Simulation summary

formula & space group & system & method & result & experimental value \\
\hline
Sc4RhAu2Ga & R-3m & at 4.5 GPa & PBEsol+DMFT & Sommerfeld coefficient 11.944 mJ/(mol K²) & - \\
Mg$_{3}$CdSe$_{4}$ & No. 215 & - & r²SCAN+rVV10 & molar heat capacity at constant volume at 50 K 64.0 J/(mol K); molar heat capacity at constant volume at 100 K 120.8 J/(mol K); molar heat capacity at constant volume at 200 K 170.4 J/(mol K); molar heat capacity at constant volume at 298 K 185.6 J/(mol K); molar heat capacity at constant volume at 600 K 196.0 J/(mol K); molar heat capacity at constant volume at 1000 K 198.4 J/(mol K) & - \\
TiBr$_{2}$Cl & No. 38 & +1% biaxial strain parallel to (100) & PBEsol+DMFT & Sommerfeld coefficient 16.296 mJ/(mol K²) & - \\
sodium metaniobate (NaNbO3) & No. 33 & - & r²SCAN & 50 K vibrational entropy 5.5 J/(mol K); 100 K vibrational entropy 25.5 J/(mol K); 200 K vibrational entropy 69.5 J/(mol K); 298 K vibrational entropy 105.5 J/(mol K); 600 K vibrational entropy 182.0 J/(mol K); 1000 K vibrational entropy 243.0 J/(mol K) & NaNbO3 (rhombic, Pbcm): standard entropy = 117 J/(mol K) (298 K) \\
PdSiTe & No. 216 & - & PBEsol+DMFT & Sommerfeld coefficient 0.681 mJ/(mol K²) & - \\
Y$_{4}$Co$_{3}$Zn & No. 25 & -0.5% biaxial strain parallel to (010) & PBEsol+DMFT & Sommerfeld coefficient 37.688 mJ/(mol K²) & - \\
Rb$_{4}$IrF$_{10}$ & No. 87 & - & r²SCAN & convex hull distance ΔE$_{hull}$ 57 meV/atom; E$_{coh}$ 3.53 eV/atom; density of states at the Fermi energy 0.57 per eV per atom; band-structure Sommerfeld coefficient γ$_{band}$ 20.1 mJ/(mol K²); crystallographic density D$_{x}$ 4.23 g/cm^3; formation energy with SOC -2.276 eV/atom & - \\
BaSr12Ag6 & Im-3 & - & r²SCAN & convex hull distance ΔE$_{hull}$ 39 meV/atom; E$_{coh}$ 2.30 eV/atom; density of states at the Fermi energy 0.70 per eV per atom; band-structure Sommerfeld coefficient γ$_{band}$ 31.5 mJ/(mol K²); crystallographic density D$_{x}$ 3.82 g/cm^3 & - \\
CaHf5O11 & Cmcm & - & r²SCAN, harmonic, at constant volume & harmonic phonon specific heat C$_{ph}$ at 298 K using the r2SCAN functional 330 J/(mol K) & - \\
NaPrO$_{2}$ & No. 141 & - & r²SCAN & 50 K vibrational entropy 8.4 J/(mol K); 100 K vibrational entropy 28.8 J/(mol K); 200 K vibrational entropy 70.4 J/(mol K); 298 K vibrational entropy 103.2 J/(mol K); 600 K vibrational entropy 167.6 J/(mol K); 1000 K vibrational entropy 217.2 J/(mol K) & - \\
LaYPdPt & Amm2 & - & r²SCAN & convex hull distance ΔE$_{hull}$ 20 meV/atom; E$_{coh}$ 5.55 eV/atom; density of states at the Fermi energy 0.63 per eV per atom; band-structure Sommerfeld coefficient γ$_{band}$ 5.96 mJ/(mol K²); crystallographic density D$_{x}$ 9.25 g/cm^3; formation energy with SOC -1.070 eV/atom & - \\
ZnBeTe$_{2}$ & No. 122 & - & r²SCAN+rVV10, harmonic & ratio of upper to lower edge energy of the lowest-energy phonon gap with the r2SCAN meta-GGA (taken as 1 if gapless) 1.14; zero-point energy (ZPE) calculated with r2SCAN 37.7 meV/atom; vibrational contribution to the entropy at 298 K using the r²SCAN functional 133.2 J/(mol K) & - \\
Ba$_{2}$HfZrN$_{4}$ & No. 99 & - & r²SCAN & 50 K vibrational entropy 24.0 J/(mol K); 100 K vibrational entropy 71.2 J/(mol K); 200 K vibrational entropy 151.2 J/(mol K); 298 K vibrational entropy 212.0 J/(mol K); 600 K vibrational entropy 336.8 J/(mol K); 1000 K vibrational entropy 434.4 J/(mol K) & - \\
V6SbP & F4132 & double counting: fixed, bands: pbesol, kelvin: 600 & PBEsol+DMFT at 600 K with a fixed double counting & smaller of the magnetic-ion shares of the valence and conduction band edge states in DMFT, taken as 0 when no gap exists or a wide band sets it 0.00 %; electronic heat capacity coefficient by DMFT 8 mJ/(mol K²) & - \\
Ba$_{3}$Au$_{4}$Zn$_{2}$Al$_{2}$ & No. 164 & - & r²SCAN & convex hull distance ΔE$_{hull}$ 92 meV/atom; E$_{coh}$ 3.27 eV/atom; density of states at the Fermi energy 0.58 per eV per atom; band-structure Sommerfeld coefficient γ$_{band}$ 15.1 mJ/(mol K²); crystallographic density D$_{x}$ 7.72 g/cm^3; formation energy with SOC -0.566 eV/atom & - \\
La2NiRu2 & Immm & - & r²SCAN & convex hull distance ΔE$_{hull}$ 49 meV/atom; E$_{coh}$ 5.21 eV/atom; density of states at the Fermi energy 0.70 per eV per atom; band-structure Sommerfeld coefficient γ$_{band}$ 8.25 mJ/(mol K²); crystallographic density D$_{x}$ 8.50 g/cm^3 & - \\